Simulation summary

cubic Zr4CN3 (Pm-3m, No. 221) was studied in DFT-LDA, where its computed E_gap equals 0.0 eV.
Within hybrid DFT (HSE06), ScGaAl2N4 (P-42m) (+2.4% biaxial strain in the (001) plane) is found to have a computed E_gap of 4.2 eV.
fcc Ir (Fm-3m) was studied in LDA (VWN), where its computed E_gap equals 0.0 eV. In experiments on it, the band gap is 0 eV (fcc, a metal, no gap).
Within DFT (PBEsol), fluorite-type CoSi2 (Fm-3m) (+1.5% uniaxial strain along [001], other dimensions held) is found to have a computed E_gap of 0.0 eV.
Ga2AlPSb2 (I-4m2) was studied in HSE06@PBE, where its computed E_gap equals 1.1 eV.
Within evGW0, Ca2(PO4)I (Pbcm) is found to have a computed E_gap of 7.0 eV.
Within DFT (PBE), 3C-carborundum (+1% uniaxial strain along [110]) is found to have a computed E_gap of 1.3 eV. Experimentally, unstrained SiC (3C, F-43m) has a band gap of 2.36 eV (300 K).
tetragonal CaGaN (P4/nmm, No. 129) was studied in DFT (r2SCAN), where its computed E_gap equals 0.0 eV.
tetragonal ordered Al0.5Sc0.25In0.25N (P4mm, No. 99) was studied in HSEsol, where its computed E_gap equals 1.7 eV.
Within DFT (r2SCAN), NaBaTeF (P4/nmm) is found to have a computed E_gap of 3.2 eV.
Within DFT (r2SCAN), Ba2H3I (P-3m1) is found to have a computed E_gap of 2.7 eV.
Within r2SCAN+rVV10, orthorhombic HoSBr (Pmmn, No. 59) (remark: 4f levels left out) is found to have a computed E_gap of 3.2 eV.